Calculated properties

CaC2S2O6F6 (space group R-3) by DFT-HSE06 → calculated electronic band gap 8.56 eV
SbNS₂F₆ (space group C2/m), P = 3 GPa by DD-PBE0 → calculated electronic band gap 4.63 eV
NaRa₄CuO₄(CO₃)₂ (space group I4̄2m) by DFT-HSE06 → calculated electronic band gap 2.70 eV
NaTlBaO₃ (space group C2/c) by DFT-r2SCAN → calculated electronic band gap 1.58 eV
C5H13NO (space group P212121) by r²SCAN+rVV10 → calculated electronic band gap 5.84 eV
Np2SbO2 (space group I4/mmm) by DFT-HSE06 → calculated electronic band gap 0.00 eV
Mg6Sn2Si (space group Immm) by DFT-HSE06 → calculated electronic band gap 0.34 eV
In3AlSb4 (space group P-43m) by DFT-HSE06 → calculated electronic band gap 0.84 eV
half-Heusler NbIrGe (space group F-43m) by DFT-HSE06 → calculated electronic band gap 1.29 eV
BaGeTe₂ (space group R3̄m) by DFT-HSE06 → calculated electronic band gap 1.95 eV
LiBN (space group Immm) by r²SCAN+rVV10 → calculated electronic band gap 0.00 eV
MgHg₄Te₅ (space group R3m), (010) face, 6.9 Å slab by HISS (remark: doubtful: the cell's symmetry or starting geometry may have kept it from a lower structure) → calculated electronic band gap 1.87 eV
BaNb8O14 (space group Pbam) by DFT-HSE06 → calculated electronic band gap 0.86 eV
CaAuGa₃ (space group Cmcm) by DFT-r2SCAN → calculated electronic band gap 0.00 eV
BiGe2Te4 (space group Cmcm) by DFT-HSE06 → calculated electronic band gap 0.00 eV
Rb₄OBr₂ (space group I4/mmm) by GW (G0W0 from r²SCAN) → calculated electronic band gap 2.56 eV